Task: estimate the PET-OMat-S (machine-learned potential) result for PtCo4Ni3 [Pmm2] (+1% biaxial strain in the (010) plane).
Answer: volume per atom 12 Å³/atom

Q: What does r2SCAN give for BiO<sub>8</sub>Pt<sub>3</sub> [P6<sub>3</sub>mc] (for T = 600 K)?
A: The median group velocity v<sub>g</sub> of the heat carriers in the most thermally resistive direction is 1.1 km/s and the median phonon lifetime (heat-carrying modes, minimum-κ direction) is 25 ps.

Q: What does r2SCAN give for Ni<sub>3</sub>Rh<sub>3</sub>Ti<sub>2</sub> [Pmmm]?
A: The volume per atom is 13 Å³/atom.

Q: What does r2SCAN give for Zr [Ibam]?
A: The density of states at the Fermi energy is 1.05 per eV per atom.

Task: estimate the r2SCAN result for B2NP [I-42d] (-1.2% biaxial strain in the (001) plane).
Answer: cell parameter a 4.066 Å, c-axis length 8.169 Å, ρ<sub>calc</sub> 3.276 g/cc, nearest-neighbor distance averaged over all atoms 1.704 Å, minimum first-shell distance around N 1.634 Å and longest N bond length in the first coordination shell 1.634 Å

Task: estimate the HSE06 result for AmBO<sub>5</sub>Si [P3<sub>1</sub>].
Answer: calculated energy band gap 3.4 eV

Q: What does r²SCAN+U shifted to the HSE06 gap give for MgNi<sub>3</sub>O<sub>14</sub>P<sub>4</sub> [P2<sub>1</sub>/c]?
A: The static index of refraction (electronic only) is 1.72, the high-frequency dielectric constant is 2.94, the real part of the complex refractive index at 589 nm is 1.73, the birefringence in the long-wavelength limit is 0.010, the birefringence Δn at 589 nm is 0.012 and the Abbe number is 64.

Q: What does r2SCAN give for HfPt<sub>4</sub>Rh [C2/m]?
A: The absorption cross section per unit volume of a small sphere in water from 400 to 700 nm is 14 μm²/μm³ and the absorption cross section per unit volume of a small sphere in water from 700 to 1350 nm is 3.6 μm²/μm³.

Q: What does r²SCAN+rVV10 give for (C2H10N2)(C4H2O4) [P-1]?
A: The conduction-band effective mass is 4.00 m_e.

Q: What does r²SCAN+rVV10 give for Mo3CoP4 [Pm]?
A: The maximum on-site magnetic moment is 1.18 μ_B, the saturation magnetisation μ_0M_s is 0.00 T, the magnitude of the spin polarisation of the Fermi-level density of states is 0.00 % and the FM stabilisation energy against the most favourable competing order is -37 meV per magnetic atom.

Task: estimate the r2SCAN result for a neutral sulfur vacancy in HgS<sub>3</sub>Zn<sub>2</sub> [Fdd2] (Wyckoff position 16b (0.02, 0.42, 0.62), in the S-rich limit).
Answer: defect formation enthalpy ΔH<sub>f</sub> 1.9 eV

Task: estimate the r²SCAN+rVV10 result for the tetragonal Ni<sub>2</sub>B (101)/fcc Au (111) interface, lattice match 2.
Answer: work of separation (WoS) 3.01 J m⁻², shortest interatomic distance across the interface 2.22 Å and contact potential difference V<sub>CPD</sub> -0.286 eV

Task: estimate the PBEsol result for Pb<sub>2</sub>Ru [I4/mcm].
Answer: C<sub>33</sub> 156.7 GPa, C<sub>44</sub> 43.80 GPa, maximum zone-centre vibrational frequency of the computational cell 180.6 1/cm, Poisson's ratio (Voigt–Reuss–Hill average) 0.309, polycrystalline longitudinal elastic wave velocity v<sub>l</sub> 3.556 km/s and polycrystalline shear wave velocity 1.869 km/s

Q: What does HSE06 give for the cubic Si (110)/zinc-blende BeTe (110) heterojunction (remark: this method missed its lab check)?
A: The band offset CBM(film) − CBM(substrate) is -1.07 eV.

Q: What does r2SCAN give for FeMn<sub>2</sub>V [F-43m]?
A: The average net Bader charge per V atom is 0.63 e, the average net Bader charge per Mn atom is -0.06 e and the average net Bader charge per Fe atom is -0.51 e.

Task: estimate the r²SCAN with HSE06 band edges result for an interstitial lithium atom in La<sub>2</sub>O<sub>6</sub>S [C2/c] (growth conditions giving the lowest defect formation energy) (remark: further charges may be stable).
Answer: formation energy at the VBM for charge state +1 -1.57 eV

Task: estimate the r²SCAN+rVV10 result for InSi<sub>2</sub>Te<sub>3</sub>Y<sub>6</sub> [C2/m].
Answer: density of states at the Fermi energy 0.33 per eV per atom

Q: What does r²SCAN+U give for CaMn<sub>2</sub>O<sub>14</sub>P<sub>4</sub> [P1]?
A: The magnetic moment is 0.4 μB/atom.

Q: What does r2SCAN give for an antimony-for-chromium substitution in C15 Cr<sub>2</sub>Nb (1 in every 16 substituted)?
A: The substitutional energy is -0.3 eV.

Q: What does r²SCAN+rVV10 give for Ba4BiAsO [I4mm]?
A: The size of the As NMR quadrupolar coupling C<sub>Q</sub> is 24.4 MHz, the highest nuclear quadrupole resonance frequency of arsenic is 12.2 MHz, the EFG V<sub>zz</sub> (O) is 2.15 ×10²¹ V/m², the asymmetry parameter η of the O EFG tensor is 0.00, the size of the O NMR quadrupolar coupling C<sub>Q</sub> is 1.33 MHz and the highest nuclear quadrupole resonance frequency of oxygen is 0.399 MHz.

Task: estimate the r2SCAN result for C<sub>2</sub>Hf<sub>3</sub>Sb<sub>2</sub>Ti [P3m1].
Answer: unscreened Drude plasma energy 4.80 eV, lowest of the three principal unscreened plasma energies 3.58 eV, lowest plasmon energy 19.34 eV, −ε<sub>1</sub>/ε<sub>2</sub> at 633 nm 0.31, α<sub>s</sub> (opaque sample) 43 % and visible light transmittance of a 10 nm film 30 %

Task: estimate the HSE06 result for an iron-for-cobalt substitution in CoCuO<sub>3</sub> [R-3] (1 in every 8 substituted).
Answer: largest local magnetic moment (spin contribution) 1.411 μ_B

Q: What does r2SCAN give for C<sub>3</sub>SiTa<sub>2</sub> [P-3m1]?
A: The volume per atom is 12 Å³/atom.

Q: What does r2SCAN give for YZr8 [I4/mmm]?
A: The bulk elastic modulus is 77 GPa.